Simulation summary

We ran r2SCAN with spin–orbit coupling on free holes in alpha-zinc metaphosphate in C2/c and found that its highest power factor normalised by the relaxation time at room temperature is 17 ×10¹⁰ W/(m K² s), its highest power factor normalised by the relaxation time at 600 K is 24 ×10¹⁰ W/(m K² s) and its highest power factor normalised by the relaxation time at 900 K is 25 ×10¹⁰ W/(m K² s).
When tetragonal MoRh in P4/mmm ((001) in-plane biaxial strain of -2.4%) is calculated with HSE06, the D(E) averaged from about 0.2 eV below to about 0.2 eV above E_F is 0.416 states/eV per atom and the ⟨v_F⟩ is 8.897 10⁵ m/s.
When rhombohedral B₆BrK₃O₁₀ in R3m (geometry: r2SCAN) is calculated with DD-r2SCANH with spin-orbit coupling, the calculated smallest direct band-gap energy E_g,dir is 8.62 eV.
When tetragonal KOPaS₂ in P4/mmm is calculated with r2SCAN, the volume is 24.0 Å^3/atom.
We ran r2SCAN on rhombohedral La₂NiO₆Zr in R3̄ (remark: not the ground state) and found that its calculated energy band gap is 2.81 eV.
When monoclinic CoCsSe₃Zr in P2₁/m is calculated with HSE06, the calculated smallest direct band-gap energy E_g,dir is 1.15 eV.
When tetragonal Be₂CuGaTe₄ in I4̄2m (at 600 kelvin) is calculated with r2SCAN+rVV10, the third- to second-order force ratio F_3/F_2 in percent at classical thermal displacements is 26, the percent of heat-carrying phonon scattering due to four-phonon processes is 20 and the percentage of lattice thermal conductivity from wave-like tunnelling is 1.
When FeIn2Se4 in I-42m (at 600 K) is calculated with r2SCAN+rVV10, the lattice contribution to the thermal conductivity is 2.4 W m⁻¹ K⁻¹, the lattice contribution to thermal conductivity in the isotopically pure limit is 2.4 W m⁻¹ K⁻¹, the polycrystalline lattice thermal conductivity (100 nm grain size) is 1.7 W m⁻¹ K⁻¹, the thermal diffusivity of the lattice is 1.6 mm²/s, the volumetric heat capacity at constant volume is 1.50 MJ/(m³ K) and the heat-capacity-weighted anharmonic phonon linewidth as a percentage of frequency is 2.7.
We ran r2SCAN on orthorhombic CoCuHfRh in Pmmm and found that its ⟨q_Bader⟩(Hf) is 1.63 e, its ⟨q_Bader⟩(Co) is -0.33 e, its ⟨q_Bader⟩(Rh) is -0.97 e and its ⟨q_Bader⟩(Cu) is -0.32 e.
When tetragonal Ge₂HfO₈Zr in I4̄m2 is calculated with r2SCAN, the modulus of rigidity is 92.4 GPa, the elastic modulus (E) is 243 GPa, the Poisson coefficient is 0.31, the density is 6.43 g/cm^3, the B is 214 GPa and the universal elastic anisotropy index is 1.1.
We ran HSE06 on YS2 in C2/m and found that its calculated smallest direct band-gap energy E_g,dir is 3.13 eV.
When free holes in monoclinic ClErH₂O₂ in P2₁/m is calculated with HSE06, the thermoelectric power at 900 K and a carrier density of 1e+18 cm⁻³ is 758 μV/K, the thermoelectric power at 900 K and a carrier density of 1e+19 cm⁻³ is 560 μV/K, the thermoelectric power at 900 K and a carrier density of 1e+20 cm⁻³ is 363 μV/K and the thermoelectric power at 900 K and a carrier density of 1e+21 cm⁻³ is 183 μV/K.
When orthorhombic MnTe₃U in Cmcm is calculated with r2SCAN+rVV10, the magnetic moment is 1.40 μB per atom.
When KRuInH6 in P312 is calculated with r2SCAN, the V_zz at the H nucleus is 1.13 ×10²¹ V/m², the η of the EFG at H is 0.25, the absolute value of the nuclear quadrupole coupling constant of hydrogen is 0.078 MHz and the maximum hydrogen nuclear quadrupole resonance (NQR) frequency is 0.063 MHz.
We ran r2SCAN with HSE06 band edges on an aluminum interstitial (Alᵢ) in monoclinic ordered Sc₀.₂₅Al₀.₇₅N in Cm (growth conditions most conducive to defect formation) and found that its defect formation energy at the valence band maximum (q = 0) is 6.44 eV.
We ran r2SCAN on orthorhombic Ca₂Ge₃Li in Pnnm and found that its compression modulus is 48 GPa.
When orthorhombic Ca₄GePt₃ in Pmm2 is calculated with r2SCAN, the 5d orbital population per Pt atom (occupied states) is 9.4, the normalized first moment of the occupied Pt 5d projected density of states about E_F is -2.90 eV, the 4s orbital population per Ge atom (occupied states) is 1.7, the normalized first moment of the occupied Ge 4s projected density of states about E_F is -8.65 eV, the 4p orbital population per Ge atom (occupied states) is 3.6 and the normalized first moment of the occupied Ge 4p projected density of states about E_F is -2.55 eV.
We ran r2SCAN+rVV10 on VMo2Se2S4 in P3m1 and found that its calculated smallest direct band-gap energy E_g,dir is 0.90 eV.
We ran r2SCAN on tetragonal As₂Pd₇Y in I4/mmm and found that its worst-axis ρ_0λ is 26.0 ×10⁻¹⁶ Ω m².
We ran r2SCAN with HSE06 band edges on Li on Mg's site in Mg3TeO6 in R-3 and found that its unpaired-electron count n_unp at a net charge of +2 is 1, its unpaired-electron count n_unp at a net charge of +1 is 0.00, its unpaired-electron count n_unp at a net charge of 0 is 1 and its unpaired-electron count n_unp at a net charge of -1 is 0.00.
When tetragonal Al₂Co₂GaIr in I4/mmm is calculated with r2SCAN, the heat of formation is -0.55 eV atom⁻¹.
We ran r2SCAN on tetragonal AuIn₄Ir in P4/mmm and found that its Bader volume averaged over Ir sites is 25.6 Å3, its Bader volume averaged over Au sites is 26.6 Å3 and its Bader volume averaged over In sites is 20.5 Å3.
When La 3d5/2 in α-ThSi2-type lanthanum disilicide in I4₁/amd is calculated with HSE06, the Fermi-referenced E_B is 826.72 eV.
When monoclinic Br₈Fe₂KPd in Cm is calculated with r2SCAN+U+rVV10, the magnetic moment is 0.58 μB per atom.